DFT results

HgZn2S2Te in Imm2; Stillinger-Weber (force field) (remark: without LO-TO splitting); highest Γ-point phonon frequency 444 cm^-1
triclinic Gd2W4O15 in P-1, #2; r²SCAN; ratio of bulk modulus to shear modulus 2.82; longitudinal speed of sound 3.71 km/s; speed of sound (transverse waves) 1.82 km/s; mean sound velocity vm 2.04 km/s; ΘD 247 K; theoretical minimum κL 0.68 W/(m·K)
Pb(111) on BaO-terminated cubic perovskite-type BaZrO3(001); r2SCAN+rVV10 with HSE06 band edges; n-type Schottky barrier 1.75 eV
orthorhombic Ni2InSn in Ama2, #40, at p = 4 GPa; r²SCAN; density of electronic states g(E) within roughly 0.2 eV on either side of the Fermi level 0.452 states/eV per atom
tetragonal Al4C2SeS in I-4, #82, holes; HSE06 + SOC; absolute Seebeck coefficient S(T = 900 K) at doping level N = 1e+18 cm⁻³ 776 μV K⁻¹; absolute Seebeck coefficient S(T = 900 K) at doping level N = 1e+19 cm⁻³ 578 μV K⁻¹; absolute Seebeck coefficient S(T = 900 K) at doping level N = 1e+20 cm⁻³ 381 μV K⁻¹; absolute Seebeck coefficient S(T = 900 K) at doping level N = 1e+21 cm⁻³ 196 μV K⁻¹
Pm-3m ZrIr3(110) on Fd-3m La2Zr2O7(110); r2SCAN+rVV10; minimum distance across the interface d_min 2.05 angstrom; interface dipole 0.810 eV
tetragonal YPtGa6 in P4/mmm, #123; r²SCAN; calculated band-gap energy (incl. SOC) 0.00 eV
Y3BiO6 in Cmc21; r²SCAN; me* along a 0.71 mₑ; effective mass of electrons along the crystallographic b axis 1.1 mₑ; electron mass parallel to the c-axis 2.2 mₑ
trigonal Zr2Se3 in P-31c, #163; r²SCAN; volume-specific absorption cross-section σ_abs/V of a small sphere in H₂O (400–700 nm) 15 μm²/μm³; volume-specific absorption cross-section σ_abs/V of a small sphere in H₂O (700–1350 nm) 11 μm²/μm³
monoclinic GaSe2 in Pm, #6; r2SCAN+rVV10; center-to-center distance between adjacent layers in the bulk 5.72 angstrom; shortest interlayer contact 3.21 angstrom
MgZn4Se5 in I-4m2, on the lattice of MgZn4S5; r²SCAN; mean nearest-neighbor separation 2.350 angstrom; mean bond length between the Se site and its 4 nearest neighbours 2.358 angstrom
tetragonal Na2SrCaSb2 in P-4m2, #115, superlattice, 2/2 stacking; PBEsol (remark: doubtful); conduction-band effective mass 0.60 mₑ